We ran r2SCAN+rVV10 on Hg3HfSe2Cl6 (No. 14) and found that its Hg RMS displacement per axis at 298 K is 0.166 Å, its Hf RMS displacement per axis at 298 K is 0.122 Å, its Se RMS displacement per axis at 298 K is 0.145 Å and its Cl RMS displacement per axis at 298 K is 0.167 Å.

When RbMgP (No. 129) is calculated with r2SCAN+rVV10, the Rb RMS displacement per axis at 298 K is 0.132 Å, the Mg RMS displacement per axis at 298 K is 0.101 Å and the P RMS displacement per axis at 298 K is 0.098 Å.

We ran r2SCAN+U on Mg2NiF6 (P42/mnm) and found that its Mg RMS displacement per axis at 298 K is 0.076 Å, its Ni RMS displacement per axis at 298 K is 0.071 Å and its F RMS displacement per axis at 298 K is 0.093 Å.

We ran r2SCAN meta-GGA on Nd2MgTiO6 (No. 14) and found that its Nd RMS displacement per axis at 298 K is 0.069 Å, its Mg RMS displacement per axis at 298 K is 0.066 Å, its Ti RMS displacement per axis at 298 K is 0.062 Å and its O RMS displacement per axis at 298 K is 0.076 Å.

When Ba(NH3)2Br2 (No. 166) is calculated with r2SCAN+rVV10, the Ba RMS displacement per axis at 298 K is 0.130 Å, the N RMS displacement per axis at 298 K is 0.155 Å, the H RMS displacement per axis at 298 K is 0.229 Å and the Br RMS displacement per axis at 298 K is 0.138 Å.

We ran r2SCAN meta-GGA on Co3Ga4 (No. 166) and found that its Co RMS displacement per axis at 298 K is 0.073 Å and its Ga RMS displacement per axis at 298 K is 0.076 Å.

When Mg6Se5S (C2/m) is calculated with r2SCAN meta-GGA, the Mg RMS displacement per axis at 298 K is 0.104 Å, the Se RMS displacement per axis at 298 K is 0.086 Å and the S RMS displacement per axis at 298 K is 0.088 Å.

When BaP3 (No. 14) is calculated with r2SCAN+rVV10, the Ba RMS displacement per axis at 298 K is 0.111 Å and the P RMS displacement per axis at 298 K is 0.102 Å.

When NbF4 (No. 139) is calculated with r2SCAN+rVV10, the Nb RMS displacement per axis at 298 K is 0.085 Å and the F RMS displacement per axis at 298 K is 0.132 Å.

We ran r2SCAN+U on Tutton salt Cs2Mn(SO4)2·6H2O and found that its Cs RMS displacement per axis at 298 K is 0.170 Å, its Mn RMS displacement per axis at 298 K is 0.140 Å, its H RMS displacement per axis at 298 K is 0.196 Å, its S RMS displacement per axis at 298 K is 0.136 Å and its O RMS displacement per axis at 298 K is 0.169 Å.

When Mn3Ga2O8 (No. 12) is calculated with r2SCAN+U, the Mn RMS displacement per axis at 298 K is 0.069 Å, the Ga RMS displacement per axis at 298 K is 0.067 Å and the O RMS displacement per axis at 298 K is 0.075 Å.

We ran r2SCAN meta-GGA on LiSr2SiO4F (No. 11) and found that its Li RMS displacement per axis at 298 K is 0.109 Å, its Sr RMS displacement per axis at 298 K is 0.088 Å, its Si RMS displacement per axis at 298 K is 0.069 Å, its O RMS displacement per axis at 298 K is 0.110 Å and its F RMS displacement per axis at 298 K is 0.110 Å.

We ran r2SCAN meta-GGA on CuScSe2 (No. 12) and found that its Cu RMS displacement per axis at 298 K is 0.115 Å, its Sc RMS displacement per axis at 298 K is 0.094 Å and its Se RMS displacement per axis at 298 K is 0.089 Å.

When BiIn2Se4 (No. 126) is calculated with r2SCAN+rVV10, the Bi RMS displacement per axis at 298 K is 0.125 Å, the In RMS displacement per axis at 298 K is 0.132 Å and the Se RMS displacement per axis at 298 K is 0.126 Å.

When MgZrN2 (No. 62) is calculated with r2SCAN meta-GGA, the Mg RMS displacement per axis at 298 K is 0.073 Å, the Zr RMS displacement per axis at 298 K is 0.059 Å and the N RMS displacement per axis at 298 K is 0.070 Å.

When B19 MoIr (Pmma) is calculated with r2SCAN meta-GGA, the Mo RMS displacement per axis at 298 K is 0.052 Å and the Ir RMS displacement per axis at 298 K is 0.048 Å.

We ran r2SCAN meta-GGA on Fe2MnSi (Fm-3m) and found that its Fe RMS displacement per axis at 298 K is 0.058 Å, its Mn RMS displacement per axis at 298 K is 0.056 Å and its Si RMS displacement per axis at 298 K is 0.062 Å.

When Ag2GeO3 (No. 36) is calculated with r2SCAN meta-GGA, the Ag RMS displacement per axis at 298 K is 0.164 Å, the Ge RMS displacement per axis at 298 K is 0.095 Å and the O RMS displacement per axis at 298 K is 0.130 Å.

We ran r2SCAN+rVV10 on BaGeSe2 (No. 26) and found that its Ba RMS displacement per axis at 298 K is 0.106 Å, its Ge RMS displacement per axis at 298 K is 0.125 Å and its Se RMS displacement per axis at 298 K is 0.116 Å.

When Lu6Ge4O17 (No. 13) is calculated with r2SCAN meta-GGA, the Lu RMS displacement per axis at 298 K is 0.070 Å, the Ge RMS displacement per axis at 298 K is 0.065 Å and the O RMS displacement per axis at 298 K is 0.089 Å.

We ran r2SCAN meta-GGA on ordered BeSn0.5Si0.5As2 (No. 82) and found that its Be RMS displacement per axis at 298 K is 0.095 Å, its Sn RMS displacement per axis at 298 K is 0.084 Å, its Si RMS displacement per axis at 298 K is 0.081 Å and its As RMS displacement per axis at 298 K is 0.080 Å.

When Cs3SbSe3 (No. 198) is calculated with r2SCAN+rVV10, the Cs RMS displacement per axis at 298 K is 0.192 Å, the Sb RMS displacement per axis at 298 K is 0.187 Å and the Se RMS displacement per axis at 298 K is 0.187 Å.

We ran r2SCAN+rVV10 on Y2ZnSe4 spinel and found that its Y RMS displacement per axis at 298 K is 0.099 Å, its Zn RMS displacement per axis at 298 K is 0.110 Å and its Se RMS displacement per axis at 298 K is 0.099 Å.

We ran r2SCAN meta-GGA on Sc4Ir7Ge6 (No. 229) and found that its Sc RMS displacement per axis at 298 K is 0.093 Å, its Ir RMS displacement per axis at 298 K is 0.058 Å and its Ge RMS displacement per axis at 298 K is 0.064 Å.

We ran r2SCAN+U on NiIn2SnO6 (No. 146) and found that its Ni RMS displacement per axis at 298 K is 0.067 Å, its In RMS displacement per axis at 298 K is 0.064 Å, its Sn RMS displacement per axis at 298 K is 0.058 Å and its O RMS displacement per axis at 298 K is 0.073 Å.

We ran r2SCAN meta-GGA on 6H-perovskite Ba3YIr2O9 and found that its Ba RMS displacement per axis at 298 K is 0.094 Å, its Y RMS displacement per axis at 298 K is 0.062 Å, its Ir RMS displacement per axis at 298 K is 0.057 Å and its O RMS displacement per axis at 298 K is 0.095 Å.

When Mg2VO3 (Immm) is calculated with r2SCAN+U, the Mg RMS displacement per axis at 298 K is 0.064 Å, the V RMS displacement per axis at 298 K is 0.055 Å and the O RMS displacement per axis at 298 K is 0.064 Å.

When MgB7 (No. 74) is calculated with r2SCAN meta-GGA, the Mg RMS displacement per axis at 298 K is 0.110 Å and the B RMS displacement per axis at 298 K is 0.057 Å.

When Ca2MgP2 (No. 36) is calculated with r2SCAN meta-GGA, the Ca RMS displacement per axis at 298 K is 0.102 Å, the Mg RMS displacement per axis at 298 K is 0.095 Å and the P RMS displacement per axis at 298 K is 0.091 Å.

When CsCl-type ZrRu is calculated with r2SCAN meta-GGA, the Zr RMS displacement per axis at 298 K is 0.062 Å and the Ru RMS displacement per axis at 298 K is 0.060 Å.

When Nb2NiSe2S4 (No. 12) is calculated with r2SCAN+rVV10, the Ni RMS displacement per axis at 298 K is 0.097 Å, the Nb RMS displacement per axis at 298 K is 0.083 Å, the Se RMS displacement per axis at 298 K is 0.091 Å and the S RMS displacement per axis at 298 K is 0.094 Å.

When Al2CO (No. 115) is calculated with r2SCAN meta-GGA, the Al RMS displacement per axis at 298 K is 0.064 Å, the C RMS displacement per axis at 298 K is 0.065 Å and the O RMS displacement per axis at 298 K is 0.067 Å.